## Rb2KIrO6 (Fm-3m)
r²SCAN results
formation energy: -1.11 eV/atom

## BaRhSn (Pnma)
r²SCAN results
formation energy: -0.58 eV/atom

## VIr3 (Pmmn)
r²SCAN results
formation energy: -0.50 eV/atom

## Ta2NbIr3In3 (Amm2)
GGA-PBEsol results
formation energy: -0.28 eV/atom